DFT results

According to optB88-vdW, BiMnS3 (C2/m) has a total magnetic moment of 0.00 μB per formula unit. According to r²SCAN+U, AgHgMo2F16 (P-1) has a magnetic moment of 0.00 μB/formula unit. According to DFT-PBEsol, Al5Mg24 (I-43m) has a magnetic moment of 0.00 μB/formula unit. According to LDA (VWN), HgMg2MnTe4 (P3m1) (remark: not the ground state) has a total magnetic moment of 5.00 μB per formula unit. According to DFT-PBEsol, CrN2Ta (R-3m) (remark: other calculations of this phase find no net moment) has a total spin moment per formula unit of 1.70 μB. According to r²SCAN+U, As4Mn3Ni3O16 (R32) (remark: the magnetic order is undecided) has a total spin moment of 6.00 μB per formula unit. At the r²SCAN+U level, Cu8Mn7O16Pd (P-1) (remark: the magnetic order is undecided) shows a total magnetic moment per formula unit of 3.00 μB. At the rVV10 level, AlMn2Mo (Fm-3m) shows a net magnetic moment of 1.03 μB per formula unit. At the DFT-r2SCAN level, BFe6Ga2 (P-62m) shows a magnetic moment of 15.06 μB/formula unit. According to DFT-r2SCAN, Pt2PdNi4 (R3m) (remark: another spin order may be lower) has a net magnetic moment of 4.35 μB per formula unit. At the DFT-r2SCAN level, CaLi2Si (Fm-3m) shows a total spin moment per formula unit of 0.00 μB. At the r²SCANh level, Ag2InGaO4 (C2/m) shows a magnetic moment per formula unit of 0.00 μB. According to DFT-r2SCAN, EuGe2-type strontium digermanide has a magnetic moment per formula unit of 0.00 μB. At the DFT (LDA) level, Co3Mn (R-3m) shows a total magnetic moment of 7.65 μB per formula unit. According to r²SCANh, CaMg8Hg7Zn16S32 (P-42m) has a net magnetic moment of 0.00 μB per formula unit. According to DFT-r2SCAN, Mn3Nb2Ni (P63/mmc) has a net magnetic moment of 0.00 μB/formula unit. At the r²SCAN+rVV10 level, CdInGaTe4 (I-4) shows a magnetic moment of 0.00 μB/formula unit. According to r²SCAN+rVV10, NiPrSb (F-43m) (remark: 4f moments left out) has a net magnetic moment of 0.00 μB per formula unit. According to DFT-r2SCAN, Cr2Ir (Fd-3m) has a total magnetic moment of 0.00 μB per formula unit. According to r²SCAN+rVV10, Al2Ge5O13 (C2/c) has a magnetic moment of 0.00 μB/formula unit. At the DFT-r2SCAN level, Ba5In3Sr (P63/mcm) shows a net moment of 0.00 μB/formula unit. According to DFT-r2SCAN, Ag4Bi2O5 (Pnna) has a M_tot per f.u. of 0.00 μ_B. At the DFT-HSE06 level, AsBe2P3Si2 (C2) shows a total magnetic moment per formula unit of 0.00 μB. At the r²SCAN+rVV10 level, BiF3O2Tl4 (P4/nmm) shows a net magnetic moment of 0.00 μB/formula unit.